Simulation summary

compound	space group	case	theory	result
α-Ge₃N₄(101̄0) covered by cubic MgSe(100)	-	-	r²SCAN+rVV10	interface separation energy 1.31 J/m^2; smallest cross-interface atomic separation 1.95 Å; interfacial dipole energy -0.870 eV
Li3VSe4	P-43m	-	r²SCAN + SOC	spin splitting of the valence band 0.00 meV; valence-band spin-splitting coefficient α 0.07 eV Å; spin-splitting energy ΔE (CB) 0.00 meV
Zr₅Te₄	#87	-	r²SCAN	bulk resistivity at room temperature 83.0 μΩ·cm
LaNiBi	F-43m	+2.4% shear strain between [001] and [110]	LDA	wavenumber of the lowest-lying optical phonon at the Brillouin zone centre (negative if imaginary) 115.3 cm⁻¹
La₃P	#62	-	r²SCAN+rVV10	free-carrier plasma frequency 1.78 eV; RMS Fermi velocity 2.21 ×10⁵ m/s; ρλ 37.5 ×10⁻¹⁶ Ω m²; ωp,min 1.76 eV; highest plasma frequency ωp in any direction 1.81 eV; best-axis ρλ 34.7 ×10⁻¹⁶ Ω m²
V₄Cr	#87	-	PBEsol	cell volume per atom 12.5 Å³ per atom
YNiPt	#74	-	r²SCAN	average Bader charge of Y 1.65 e; average Bader charge of Ni -0.33 e; average Bader charge of Pt -1.31 e
Bi₂O₂S	#15	-	r²SCAN shifted to the HSE06 gap + SOC	calculated absorption onset relative to the band gap 0.08 eV; direct absorption onset at α = 10 μm⁻¹ 2.19 eV; absorption coefficient at 589 nm from direct transitions 7.8 per μm; theoretical maximum power conversion efficiency of a 0.5 μm thick solar cell from direct absorption 23.1 %